{"formula": "IrNi6Fe2", "sg": "C2/m", "xc": "DFT (r2SCAN)", "Fe spin moment magnitude (with SOC) [μ_B]": 3.11, "Ni spin moment magnitude (with SOC) [μ_B]": 0.78, "Ir spin moment magnitude (with SOC) [μ_B]": 0.57, "total m_s (with SOC) [μB per formula unit]": 10.87}
{"formula": "GaAsS3Se", "sg": "P1", "xc": "DFT (r2SCAN)", "theoretical minimum direct band gap [eV]": 2.022}
{"formula": "FeScO2Br2", "sg": "Pmm2", "xc": "r2SCAN+U+rVV10", "electron effective mass m_e* along the a direction [m₀]": 8.4, "conduction-band effective mass along b [m₀]": 49}
{"formula": "TaMn4Zn", "sg": "F-43m", "xc": "DFT (r2SCAN)", "asymptotic Curie temperature [K]": -1170}
{"formula": "ZnPt3Hf2", "sg": "P4mm", "xc": "DFT (r2SCAN)", "magnetization M [μB/atom]": 0.0}
{"formula": "Sr2CaF7", "sg": "C2/m", "xc": "hybrid DFT (HSE06)", "theoretical band gap E_g [eV]": 1.6}
{"formula": "quartz-type SiO2(0001) with a TiN(001) overlayer", "xc": "r2SCAN+rVV10 with HSE06 band edges", "electron barrier height [eV]": 0.71}
{"formula": "Ba2Pd3AgGa4", "sg": "P-4m2", "xc": "DFT (r2SCAN)", "formation enthalpy [eV per atom]": -0.6}
{"formula": "NiLaGe3(511) slab", "sg": "Cmmm", "case": "NM calculation", "xc": "DFT (r2SCAN)", "surface energy per unit area [J m-2]": 1.2}
{"formula": "ZnIr3", "sg": "I4/mmm", "xc": "hybrid DFT (HSE06)", "remark": "doubtful: it includes the strain energy of another functional's geometry", "formation enthalpy [eV per atom]": -0.1}
{"formula": "Sc2ZnO4 spinel", "case": "Sc antisite on the Zn site (ScZn)", "xc": "hybrid DFT (HSE06)", "(+1/0) donor level above the valence band [eV]": 4.85, "(+1/0) donor level below the conduction band [eV]": 0.03}
{"formula": "CrTl2LiCl6", "sg": "P-3m1", "xc": "r2SCAN+U+rVV10 shifted to the HSE06 gap", "refractive index at 589 nm (E ⊥ c)": 2.05, "refractive index along the c axis at 589 nm": 2.02}
{"formula": "CuAl2-type NiTa2", "sg": "I4/mcm", "xc": "PBEsol+DMFT", "maximum dynamically screened moment of a d shell in the paramagnetic state [μ_B]": 0.036, "largest instantaneous d-electron local moment [μ_B]": 1.083, "quasiparticle mass renormalization": 1.052}
{"formula": "NiSr2H6", "sg": "Cmce", "xc": "DFT (r2SCAN)", "VB1–VB2 splitting [eV]": 0.00}
{"formula": "AlMg2BiTe2", "sg": "P3m1", "xc": "r2SCAN+rVV10", "magnetization M [μB/atom]": 0.0}
{"formula": "ZnCo2Hf", "sg": "P4/mmm", "xc": "DFT (r2SCAN)", "interband part of Im ε(ω) at a photon energy of 3 eV": 18, "interband part of Im ε(ω) at a photon energy of 5 eV": 9.4}
{"formula": "monoclinic GeAs", "sg": "C2/m", "xc": "r2SCAN+D4", "sliding energy barrier [meV/Å^2]": 2.62, "sliding barrier ΔE_slide (larger value if there are two inequivalent gaps) [meV/Å^2]": 2.62}
{"formula": "SnLa4As2Te", "sg": "P2/m", "xc": "r2SCAN+rVV10", "density of states at the Fermi energy including spin-orbit interaction [per eV per atom]": 0.23}
{"formula": "gallium(I) bromide", "sg": "Cmcm", "xc": "hybrid DFT (HSE06)", "theoretical direct band gap [eV]": 1.95}
{"formula": "ordered Ba0.5Sr0.5Si", "sg": "Amm2", "xc": "DFT (r2SCAN)", "unscreened free-carrier plasma energy ħω_p [eV]": 2.04, "smallest principal Drude plasma energy ħω_p [eV]": 1.12, "position of the lowest plasmon resonance [eV]": 11.20, "total solar absorptance of an opaque surface [%]": 62, "fraction of daylight transmitted by a 10-nm-thick film [%]": 36, "bandwidth of hyperbolic dispersion [eV]": 0.00}
{"formula": "Zn2Pt3Hf3", "sg": "P63/mcm", "xc": "DFT (r2SCAN)", "optical reflectivity R at 450 nm [%]": 53, "optical reflectivity R at 550 nm [%]": 56, "optical reflectivity R at 633 nm [%]": 57, "optical reflectivity R at 650 nm [%]": 58}
{"formula": "La2CoZnC", "sg": "P4/mmm", "xc": "DFT (r2SCAN)", "largest local spin moment inside an integration sphere [μ_B]": 1.25}
{"formula": "SrPt2SbGe", "sg": "P4/nmm", "xc": "HLE17", "DOS within ~0.2 eV of E_F [states/eV per atom]": 0.469}
{"formula": "GaVO4", "sg": "P2/c", "case": "on the lattice of GaTaO4", "xc": "PBEsol+DMFT", "maximum dynamically screened moment of a d shell in the paramagnetic state [μ_B]": 0.051, "largest instantaneous d-electron local moment [μ_B]": 1.453}
{"formula": "TiRb3Cl4F2", "sg": "I4/mmm", "xc": "r2SCAN+U+rVV10", "conduction-band density-of-states effective mass [m₀]": 9.7, "effective density of states at the conduction band edge at 300 K [cm^-3]": 7.6e+20, "E(next same-spin CB) − E(lowest CB) [eV]": 0.00, "DOS effective mass m*_DOS (holes) [m₀]": 18, "N_v at 300 K [cm^-3]": 1.9e+21, "separation of the two highest valence bands in the VBM spin channel [eV]": 2.11}
{"formula": "ZnMgTeSe", "sg": "R3m", "case": "Pm-for-Zn substitution (PmZn)", "xc": "r2SCAN+rVV10 with HSE06 band edges", "remark": "further charges may be stable; 4f levels left out", "(+1/-1) transition level above the valence band [eV]": 2.12, "(+1/-1) transition level below the conduction band [eV]": 0.42}
{"formula": "Ga5O8H", "sg": "P63mc", "xc": "DFT (r2SCAN)", "remark": "signs depend on the cell's orientation", "piezoelectric tensor component e15 [C/m2]": 0.40, "piezoelectric tensor component e31 [C/m2]": 0.26, "piezoelectric tensor component e33 [C/m2]": 0.07}
{"formula": "La2Sc2In2O", "sg": "I4/mmm", "xc": "DFT (r2SCAN)", "shear modulus of elasticity [GPa]": 40.2, "elastic modulus (E) [GPa]": 99.2, "Poisson's ratio (μ)": 0.23, "ρ [g/cm³]": 5.84, "bulk modulus under hydrostatic loading [GPa]": 61.1, "universal elastic anisotropy (A_U)": 0.77}
{"formula": "SnBaTeO6", "sg": "P-31c", "case": "free carriers (electrons)", "xc": "r2SCAN+SOC", "thermopower at 300 K for a doping level of 1e+18 cm⁻³ [μV/K]": -393, "thermopower at 300 K for a doping level of 1e+19 cm⁻³ [μV/K]": -203, "thermopower at 300 K for a doping level of 1e+20 cm⁻³ [μV/K]": -68}
{"formula": "ZnY8Te4S3", "sg": "R-3m", "xc": "r2SCAN+rVV10", "resistivity–mean free path product along the worst axis [×10⁻¹⁶ Ω m²]": 42.8}
{"formula": "V24Sc6C25", "sg": "C2/m", "xc": "DFT (r2SCAN)", "K_0 [GPa]": 218}
{"formula": "Sr2CaAs2O8", "sg": "R-3m", "xc": "DFT (r2SCAN)", "in-plane (ab) hole effective mass [m₀]": 5.4, "effective mass of holes in the c direction [m₀]": 2.1}